Calculated properties

According to r2SCAN+rVV10, TaPtGa intermetallic (space group P63/mmc) has a volume of the conventional unit cell of 93.39 Å³ and a number of formula units Z of 2. According to SevenNet-0 (machine-learned potential), potassium lithium rhodium fluoride (K2LiRhF6) (space group Fm-3m) has a volume of the conventional unit cell of 553.6 Å³ and a number of atoms in the cell of 40. According to PET-MAD-S 1.6 (machine-learned potential), Mg3RuPd2Sn3 intermetallic (space group P-62m) has a volume of the conventional unit cell of 165.3 Å³ and a number of atoms in the cell of 9. According to SevenNet-l3i5+D3(BJ) (machine-learned potential), Sb2Te3 (space group Pnma) has a volume of the conventional unit cell (20 atoms) of 632.3 Å³. According to PBEsol, AsFe2O (space group Imma) has a volume of the conventional unit cell of 231.9 Å³ and a number of formula units Z of 4. According to PBEsol, calcium titanium oxide (CaTiO3) (space group R3m) has a volume of the conventional unit cell (hexagonal axes) of 172.4 Å³ and a number of formula units Z of 3. At the r2SCAN+rVV10 level, potassium manganese antimonide (KMn4Sb3) (space group P4/mmm) shows a volume of the conventional unit cell of 208.1 Å³ and a number of formula units Z of 1. At the PBE level, yttrium oxide (Y2O3) (space group P42/mcm) shows a volume of the conventional unit cell (Z = 2) of 162.7 Å³.